crystal	symmetry	case	functional	remark	result
intermetallic InGa2Sn4	#65	-	DFT (r2SCAN)	metallic, and in good metals electrons carry most of the heat	bulk over shear modulus 4.35; longitudinal sound speed 3.02 km/s; transverse sound speed 1.27 km/s; mean sound speed 1.43 km/s; Debye temperature 145 K; minimum lattice thermal conductivity 0.36 W/(m K)
Pb2SSe	P-4m2	-	DFT-PBEsol	doubtful	hole mass (harmonic mean over directions) 0.552 m_e
SrFe2C2 (strontium iron carbide)	#139	-	DFT-PBEsol	-	energy of formation -0.17 eV per atom
CoPd5Se12 (cobalt palladium selenide)	#12	-	r2SCAN+rVV10	-	states at the Fermi level per eV per atom of its element (Co 3d) 0.29; states at the Fermi level per eV per atom of its element (Pd 4d) 0.059; states at the Fermi level per eV per atom of its element (Se 4p) 0.19
Cs3AcO3 (cesium actinium oxide)	#74	-	r2SCAN+rVV10	-	nearest neighbours (Ac–O) 2.37 Å; nearest neighbours (Cs–O) 2.85 Å
C14H11NO4	#15	-	r2SCAN+rVV10	-	electron mass (along b) 1.9 m_e; electron mass (at 8° from the normal to the bc plane) 2.2 m_e; electron mass (at 8° from c) 5.2 m_e
intermetallic HfPd3Ga2	#164	-	DFT (r2SCAN)	-	unscreened plasma energy of free electrons 4.46 eV; least unscreened plasma energy over polarisations 3.35 eV; lowest plasmon 13.89 eV; plasmonic quality −ε1/ε2 at 633 nm 0.13; sunlight absorbed by an opaque piece 43 %; daylight through a 10 nm film 35 %
Sr2NpN3 (strontium neptunium nitride)	#36	-	DFT (r2SCAN)	-	energy above hull 26 meV/atom; cohesive energy 4.97 eV/atom; density 7.20 g/cm³; formation energy with spin-orbit coupling -1.264 eV/atom
Rb2KAs2 (rubidium potassium arsenide)	#15	-	hybrid DFT (HSE06)	-	sizes of the largest moments within atomic spheres (As) 0.16 μB
monoclinic silicon arsenide	-	interstitial hydrogen, at the chemical potential limit most favorable to the defect	r2SCAN+rVV10 with HSE06 band edges	-	formation energy with Fermi level in mid gap 1.71 eV
beta-Ga2O3	C2/m	S on O's site next to a vacancy of O	hybrid DFT (HSE06)	shallow levels aren't counted	lowest stable charge 0 e
C16H14N4	#2	-	r2SCAN+rVV10	-	nearest neighbours (H–N) 1.03 Å; nearest neighbours (C–H) 1.08 Å; nearest neighbours (C–N) 1.33 Å
Rb2ZnCl2F2	#139	-	DFT (r2SCAN)	-	r2SCAN gap without the coupling 4.82 eV
ZnSbN	#8	-	r2SCAN+rVV10	-	width of hyperbolic range 1.88 eV; mean interband ε2 from 800 to 2500 nm 6.3
CaHBr(001) (P4/nmm)/Ge(100) (Fd-3m) interface	-	-	r2SCAN+rVV10	-	work of separation 0.326 J/m²; shortest distance across 3.56 Å; interface dipole 0.541 eV
MgZn2SSe2	I-4m2	neutral S vacancy, 54-atom cell	DD-r2SCANH	-	calculated widest gap near the Fermi level 2.894 eV; calculated gap between filled and empty levels 2.894 eV
GeCu2O4	#15	+1.2% strain applied along the [100] axis	DFT-PBEsol	-	lowest optical phonon at the zone centre (negative if imaginary) 97.48 cm⁻¹
Ca2Cu2HfS5 (calcium copper hafnium sulfide)	#12	-	DFT (r2SCAN)	-	rms displacement at 298 K (Hf, a) 0.092 Å; rms displacement at 298 K (Hf, b) 0.084 Å; rms displacement at 298 K (Hf, c) 0.092 Å; rms displacement at 298 K (S, a) 0.092 Å; rms displacement at 298 K (S, b) 0.089 Å; rms displacement at 298 K (S, c) 0.096 Å
C14H12N2O2	#14	-	r2SCAN+rVV10	-	hole mass (at 26° from [101]) 2.5 m_e; hole mass (along b) 2.5 m_e; hole mass (at 28° from [10−1]) 5.3 m_e
intermetallic HfZrZnAl	#119	-	DFT (r2SCAN)	-	width of hyperbolic range 0.00 eV; mean interband ε2 from 800 to 2500 nm 35
intermetallic Co2AlCu	#99	-	DFT-PBEsol	-	density 7.618 g/cm³; mean distance to the nearest neighbour 2.426 Å; lattice constant a 2.703 Å; lattice constant c 6.215 Å; mean distance from the Al site to its 12 nearest neighbours 2.564 Å
GaVF3 (gallium vanadium fluoride)	#221	-	r2SCAN+U	-	shear modulus 23.5 GPa; Young's modulus 64.2 GPa; Poisson ratio 0.37; density 4.19 g/cm³; hydrostatic bulk modulus 80.3 GPa; universal anisotropy index 6.1
intermetallic YCu4Zn2	#139	+2.25% (001) biaxial strain, out-of-plane dimension fixed	hybrid DFT (HSE06)	-	calculated band gap 0.00 eV
Sc3Ni8Pd	R3m	-	r2SCAN + SOC	-	orbital moments (spins along c, Pd) 0.005 μB; orbital moments (spins along a, Pd) 0.006 μB
CoSi2(111) contact to monolayer ZrS3	-	-	r2SCAN+rVV10 with HSE06 band edges	this method failed a lab check: a barrier's change between two contacts, against spectra	electron barrier 0.382 eV; hole barrier 1.64 eV
Ca3Zr2O7 (calcium zirconium oxide)	#63	-	DFT (r2SCAN)	-	mean electronic permittivity 3.99
a-Hf-Ta-Al-O (cation ratio Hf:Ta:Al = 59:28:13)	-	-	r2SCAN+rVV10	a learned potential made the glass	density 8.325 g/cm³; Young's modulus 141.481 GPa; mean coordination of the cations 5.985; mean bond length 2.044 Å; formation energy -3.460 eV/atom
Ca3LaTl4	R-3m	-	DFT (r2SCAN)	-	resistivity times mean free path along worst axis 15.0 ×10⁻¹⁶ Ω m²
KRb3Zn2Se4 (potassium rubidium zinc selenide)	#8	-	hybrid DFT (HSE06)	-	energy of formation -1.16 eV per atom
NiMnO2(OH)	#36	-	r2SCAN+U	-	energy above hull 0.0 meV/atom; density 4.88 g/cm³
InCrO2 (indium chromium oxide)	#166	+1% (11-20) biaxial strain	hybrid DFT (HSE06)	-	lowest optical phonon at the zone centre (negative if imaginary) 70.70 cm⁻¹
intermetallic Ti4MoBi2	#140	-	DFT (r2SCAN)	-	quadrupole coupling size (Mo) 4.06 MHz; highest NQR line (Mo) 1.22 MHz; field gradient Vzz (Bi) -16.6 ×10²¹ V/m²; field gradient's asymmetry (Bi) 0.85; quadrupole coupling size (Bi) 169 MHz; highest NQR line (Bi) 26.5 MHz